Q: What does r2SCAN give for Ti2InN (P63/mmc) (at 600 K)?
A: The median velocity of phonons carrying heat along the best-conducting direction is 2.1 km s⁻¹ and the median lifetime of heat-carrying phonons along the direction of highest thermal conductivity is 4.8 ps.

Q: What does r2SCAN+rVV10 give for trigonal Nb3SeI3Br4 (P3m1, No. 156) (at a temperature of 300 K)?
A: The median velocity of phonons carrying heat along the best-conducting direction is 1.7 km s⁻¹ and the median lifetime of heat-carrying phonons along the direction of highest thermal conductivity is 20 ps.

Q: What does r2SCAN+rVV10 give for rhombohedral GeSb2Te4 (R3m, No. 160) (at a temperature of 300 K)?
A: The median group velocity of heat-carrying phonons along the direction of lowest thermal conductivity is 0.72 km s⁻¹ and the κ-weighted median phonon lifetime for transport along the least conductive direction is 25 ps.

Q: What does r2SCAN+rVV10 give for monoclinic GeOSe (P21/c, No. 14) (at a temperature of 300 K)?
A: The v_median of heat-carrying phonons is 1.8 km s⁻¹.

Q: What does r2SCAN give for tetragonal niobium sulfide (Nb21S8) (I4/m, No. 87) (at a temperature of 300 K)?
A: The median group velocity of heat-carrying phonons along the direction of lowest thermal conductivity is 2.5 km s⁻¹ and the κ-weighted median phonon lifetime for transport along the least conductive direction is 19 ps.

Task: estimate the r2SCAN+U result for tetragonal Sr2MnO3F (P4/nmm, No. 129) (at a temperature of 300 K).
Answer: median group velocity of heat-carrying phonons along the direction of lowest thermal conductivity 2.4 km s⁻¹ and κ-weighted median phonon lifetime for transport along the least conductive direction 8.5 ps

Q: What does r2SCAN+rVV10 give for monoclinic PtGe2Te2S2 (C2/m, No. 12) (at a temperature of 600 K)?
A: The median velocity of phonons carrying heat along the best-conducting direction is 1.6 km s⁻¹ and the median lifetime of heat-carrying phonons along the direction of highest thermal conductivity is 15 ps.

Task: estimate the r2SCAN+rVV10 result for orthorhombic indium telluride (In2Te3) (Imm2, No. 44) (at a temperature of 300 K).
Answer: median group velocity of heat-carrying phonons along the direction of lowest thermal conductivity 0.84 km s⁻¹ and κ-weighted median phonon lifetime for transport along the least conductive direction 17 ps